First-principles data

With DFT (PBE), we obtain for rock-salt zirconium nitride (-2% biaxial strain in the (001) plane) a calculated band gap of 0.00 eV. Measurements on unstrained ZrN (NaCl type, Fm-3m) find a band gap of 0 eV (a metal, no gap).

Calculations on Ti4Al2CN (P-3m1) with rSCAN (remark: doubtful: it includes the strain energy of another functional's geometry) yield an energy of formation of -1.08 eV per atom.

Calculations on AgAuSe (Pnma) with r2SCAN+rVV10 yield a shear modulus of 12 GPa and a Young's modulus of 34 GPa.

Calculations on the (0001) surface of HfBrCl (P-3m1) with r2SCAN+rVV10 yield a surface semilocal ionisation energy of 3.85 eV and a surface semilocal electron affinity of 2.94 eV.

With r2SCAN+rVV10, we obtain for PtCuAl3 (P3m1) a density of 7.38 g/cm³, an energy above competing phases of 12 meV/atom, a cohesive energy of 4.93 eV/atom and a states at Fermi level of 0.18 per eV per atom.

Calculations on InBPSb (R3m) (+1.5% biaxial strain in the (0001) plane) with DFT (PBEsol) yield a bulk modulus of 69 GPa.

With DFT (r2SCAN), we obtain for Zr4PtSi (P4/nbm) an energy of formation of -0.75 eV per atom.

Calculations on orthorhombic Y2TiO5 (Pnma) (start: r²SCAN) with G₀W₀@r2SCAN yield a least direct gap by G0W0 from r2SCAN of 5.97 eV and an excess of the least direct gap over the band gap by G0W0 from r2SCAN of 0.18 eV.

Calculations on LiHgMoO4 (P-1) with DFT (r2SCAN) yield a net moment of 0.00 μB per atom.

With r2SCAN+D4, we obtain for zinc hydroxyphosphate (Zn2(PO4)(OH)) (P-1) a net moment of 0.00 μB per atom.

Calculations on antimony(III) oxyfluoride (SbOF) (P212121) with hybrid DFT (HSE06) yield a calculated least direct gap of 4.92 eV.

With r2SCAN+rVV10, we obtain for Cs3AgAuI5 (Pnma) an energy of formation of -1.12 eV per atom.